[r²SCAN] tetragonal zirconium oxysulfide in P4/nmm: volume of the conventional unit cell (Z = 2) = 82.68 Å³, volume per atom = 13.78 Å³
[GGA-PBEsol] BiCa₂I in R-3m: conventional cell volume (hexagonal axes) = 412.9 Å³, number of atoms in the cell = 12, volume per atom = 34.41 Å³
[GGA-PBEsol] B2 nickel monoaluminide: unit cell volume (2 atoms) = 23.42 Å³
[HSE06] EuCo2P2 in I4/mmm: unit cell volume = 151.1 Å³, number of formula units Z = 2
[GGA-PBEsol] ordered Hf₀.₆Zr₀.₄N in Immm: conventional cell volume (20 atoms) = 230.3 Å³, volume per atom = 11.51 Å³
[GGA-PBEsol] Sn₄CuAu₂Co in P3m1: conventional cell volume = 157.4 Å³, number of atoms in the cell = 8, volume per atom = 19.67 Å³
[rev-vdW-DF2] GeS₂ (germanium disulfide) in P4₂/nmc: cell volume = 133.4 Å³, number of formula units Z = 2
[vdW-DF2] Li₅K₃S₄ in P-43m: cell volume = 290.9 Å³, number of formula units Z = 1
[r²SCAN] GaPt₅ in P-62m: unit cell volume = 90.90 Å³, number of atoms in the cell = 6, volume per atom = 15.15 Å³
[GGA-PBE] Cd₂Ca in P6/mmm: unit-cell volume (Z = 1) = 79.81 Å³, volume per atom = 26.60 Å³
[r2SCAN+rVV10] Sn₃Pt₂CoNa₃ in P-62m: volume of the conventional unit cell (Z = 1) = 181.3 Å³
[vdW-DF-cx] Y₃Li₂SrS₆ in C2/m: unit cell volume (24 atoms) = 514.5 Å³
[r2SCAN+rVV10] BiCaK in F-43m: unit-cell volume (12 atoms) = 484.2 Å³
[r²SCAN] Pd₈Mg in I4/mmm: unit-cell volume = 269.6 Å³, number of atoms in the cell = 18, volume per atom = 14.98 Å³
[GGA-PBEsol] Hg₅PbS₃Se₃ in Cm: cell volume V (24 atoms) = 674.3 Å³
[r²SCAN] TlMg₆AlSn₈B₁₆O₄₈ in R-3: cell volume (hexagonal axes, 240 atoms) = 2369 Å³